First-principles data

MgGeTeO6 [P-31c], V_{Te} defect by r2SCAN with HSE06 band edges (remark: further charges may be stable) => 300 K emission peak width (FWHM) for capture of a VBM hole by the -1 charge state 0.71 eV